With r²SCAN+rVV10, we obtain for Sr3SnS4 [Pmm2] an electron effective mass along [001] of 0.15 m_0, a me* along a of 0.32 m_0 and an electron m* (∥ b) of 43 m_0.
With r²SCAN, we obtain for gallium(III) iodate [P63] an average on-site force constant of Ga of 253 N/m, an average on-site force constant of I of 590 N/m and an average on-site force constant of O of 228 N/m.
With r²SCAN, we obtain for RuZnSi4 [I4/mcm] a principal EFG component Vzz at the Ru site of 1.08 ×10²¹ V/m², an electric field gradient asymmetry η at the ruthenium nucleus of 0.00, an abs(CQ) for Ru of 12.0 MHz, a highest Ru NQR frequency of 3.60 MHz, a principal EFG component Vzz at the Zn site of -9.39 ×10²¹ V/m² and an electric field gradient asymmetry η at the zinc nucleus of 0.00.
Calculations on Pnma NiSi(111) covered by Fm-3m ThSe(100) with r²SCAN+rVV10 yield an ideal work of separation (W_sep) of 2.17 J m-2, a shortest distance across the interface of 2.37 Å and a contact potential difference Φ(film) − Φ(substrate) of -1.65 eV.
Calculations on conduction electrons in CuAlGeSe4 [I-4] with HSE06+SOC yield a maximum S²σ/τ at 300 K of 9.5 ×10¹⁰ W/(m K² s), a maximum S²σ/τ at 600 K of 25 ×10¹⁰ W/(m K² s) and a maximum S²σ/τ at 900 K of 41 ×10¹⁰ W/(m K² s).
With r²SCAN+U, we obtain for CsCo2PuCl8 [R32] a Co magnetic moment of 2.56 μB and a Pu magnetic moment of -4.72 μB.
With r²SCAN+rVV10, we obtain for TiNb5 [P-3m1] a density of 7.98 g/cm³, an energy relative to the most stable decomposition products of 17 meV/atom, a cohesive energy of the solid of 6.41 eV atom⁻¹ and a density of states at the Fermi energy of 1.29 per eV per atom.
Calculations on electrons in In2GeS4 [C2/m] with HSE06+SOC yield a maximum S²σ/τ at 300 K of 10 ×10¹⁰ W/(m K² s), a maximum S²σ/τ at 600 K of 29 ×10¹⁰ W/(m K² s) and a maximum S²σ/τ at 900 K of 49 ×10¹⁰ W/(m K² s).
Calculations on C18H20MnN4O8 [P-1] with r²SCAN+rVV10 yield a mean Bader basin volume V_Bader of N of 14.8 Å3, a mean Bader basin volume V_Bader of H of 4.9 Å3, a mean Bader basin volume V_Bader of Mn of 9.8 Å3, a mean Bader basin volume V_Bader of C of 8.6 Å3 and a mean Bader basin volume V_Bader of O of 17.4 Å3.
Calculations on PbO-type ferrous telluride with PBE0 yield a calculated direct band gap of 2.94 eV.
Calculations on VFeAl [I4mm] with r²SCAN yield a shear elastic modulus of 90.4 GPa, a modulus of elasticity in tension of 219 GPa, a Poisson's ratio σ of 0.21, a density of 5.77 g/cm³, a bulk modulus B of 125 GPa and an AU of 0.88.
Calculations on SrPbP [P4/nmm] with r²SCAN yield a calculated energy band gap of 0.0 eV.